Calculated properties

| crystal | space group | method | result |
|---|---|---|---|
| Ba₃Si₂Se₂ | P2₁/m | r2SCAN | unit cell volume (28 atoms) 974.7 Å³; volume per atom 34.81 Å³ |
| Tc₂Os₇C | P6̄m2 | r2SCAN | unit cell volume (10 atoms) 131.8 Å³ |
| MnNi₆Hg | P6̄m2 | PET-OMat-S (machine-learned potential) | unit cell volume 98.70 Å³; number of formula units Z 1 |
| Zn₂Pb₂GeO₈ | C2/m | r2SCAN | unit cell volume (Z = 2) 340.7 Å³ |
| CsYBeSe₃ | Cmcm | r2SCAN | unit cell volume 705.1 Å³; number of formula units Z 4 |
| ordered Hf₀.₅Zr₀.₅Se₂ | Cmmm | MACE-MPA-0 (machine-learned potential) | unit cell volume 322.6 Å³; number of atoms in the cell 12 |
| Sc₂HfO₅ | Cmc2₁ | r2SCAN | unit cell volume (Z = 4) 427.8 Å³; volume per atom 13.37 Å³ |
| CsNdTe2 | R-3m | vdW-DF-cx | unit cell volume (hexagonal axes, Z = 3) 483.0 Å³ |
| Ga3B2As4Sb | Cm | PBEsol | unit cell volume (20 atoms) 392.0 Å³ |
| CuSnSb | P3m1 | PBEsol | unit cell volume 67.18 Å³; number of atoms in the cell 3; volume per atom 22.39 Å³ |
| Pd₂AuIn | P4/mmm | HISS | unit cell volume 66.22 Å³; number of formula units Z 1; volume per atom 16.55 Å³ |
| scheelite ScVO₄ | - | GAM | unit cell volume 262.6 Å³; number of atoms in the cell 24 |
| BaPt₂Li₄ | I4/mmm | vdW-DF-cx | unit cell volume 242.0 Å³; number of formula units Z 2 |
| Ti4PbSiN2 | P-6m2 | HSE06 | unit cell volume (8 atoms) 107.7 Å³; volume per atom 13.47 Å³ |
| CoNi₃S₄ | P4̄3m | MACE-MPA-0 (machine-learned potential) | unit cell volume (8 atoms) 131.0 Å³ |
| ZnSiCl₆ | R3̄ | PBE | unit cell volume (hexagonal axes, 24 atoms) 516.0 Å³ |
| In₃As₂Sb | I4̄m2 | r2SCAN | unit cell volume (Z = 2) 368.5 Å³; volume per atom 30.71 Å³ |
| Cd₃Se₂S | Cc | r2SCAN | unit cell volume (24 atoms) 663.1 Å³; volume per atom 27.63 Å³ |
| BeScAlSe4 | I-4 | BEEF-vdW | unit cell volume (14 atoms) 354.4 Å³; volume per atom 25.31 Å³ |
| CaF2-type CoSi₂ | - | PET-OMat-S (machine-learned potential) | unit cell volume (12 atoms) 153.7 Å³ |
| Sr₂Ir₃Ge | R3̄m | PBEsol | unit cell volume (hexagonal axes) 335.2 Å³; number of atoms in the cell 18 |
| KZr₃N₄ | R3̄m | r2SCAN | unit cell volume (hexagonal axes) 328.1 Å³; number of atoms in the cell 24; volume per atom 13.67 Å³ |
| ScAlN2 | R-3m | PBEsol | unit cell volume (hexagonal axes) 116.7 Å³; number of formula units Z 3 |
| Pd₂AgSn | P6̄m2 | r²SCAN+rVV10+SOC | unit cell volume (Z = 1) 76.66 Å³ |